Q: What does r²SCAN give for tetragonal ZnCuNb<sub>2</sub> (P4/mmm, tetragonal)?
A: The electrons per atom (filled shells, Nb 4d) is 4.6, the band centre from the Fermi level (filled shells, Nb 4d) is -1.98 eV, the electrons per atom (filled shells, Cu 3d) is 9.6, the band centre from the Fermi level (filled shells, Cu 3d) is -3.25 eV, the electrons per atom (filled shells, Zn 3d) is 9.9 and the band centre from the Fermi level (filled shells, Zn 3d) is -7.25 eV.